MgV6O5F19 [P1, no. 1] / r2SCAN+U+rVV10 shifted to the HSE06 gap / index of refraction at 589 nm almost perpendicular to the ab-plane: 1.80 / refractive index at 589 nm in a direction 13° from the a axis: 1.92 / n (λ = 589 nm, E at 13° to b): 2.01
Al2Si2O5(OH)4 [Cc] / r2SCAN+rVV10 shifted to the HSE06 gap / RI at 589 nm (along a): 1.55 / refractive index along the b axis at 589 nm: 1.56 / n (E ∥ c, λ = 589 nm): 1.57; vs lab value: refractive index = 1.56 (dickite, at 589 nm, anisotropic crystal), refractive index = 1.56 (nacrite, at 589 nm, single value)
CdMn5Cl12 [C2/m] / r2SCAN+U+rVV10 shifted to the HSE06 gap / n(589 nm, E ⊥ ab): 1.82 / RI at 589 nm (along a): 1.87 / refractive index along the b axis at 589 nm: 1.87
Tl2TcBr2Cl4 [I4/mmm, no. 139] / r2SCAN+rVV10 shifted to the HSE06 gap / ordinary refractive index at 589 nm: 2.30 / n (E ∥ c, λ = 589 nm): 2.37